Calculated properties

monoclinic DyMoB3 (No. 11) / DFT (PBE) / density: 8.38 g/cm³ / energy above competing phases: -46 meV/atom / states at Fermi level: 0.24 per eV per atom
CeSi3 (Pm-3m) / DFT (r2SCAN) / density: 5.18 g/cm³ / energy above competing phases: 254 meV/atom / cohesive energy: 4.75 eV/atom / states at Fermi level: 0.83 per eV per atom